First-principles data

When In2BAlSb2P2 (P1, #1) is calculated with r2SCAN, the cell volume (8 atoms) is 191.6 Å³. When yttrium orthovanadate (P4/nbm, #125) is calculated with PBEsol, the cell volume V is 137.9 Å³ and the number of formula units Z is 2.